## (110)-oriented B1 C1 Zr4 surface (space group Imma, no. 74)
r²SCAN results
E_surf: 1.74 J/m²

## (021)-oriented Hf1 O1 Ti2 surface (space group Cmmm, no. 65), outermost layer Ti, subsurface HfO
r²SCAN results
E_surf: 2.12 J/m²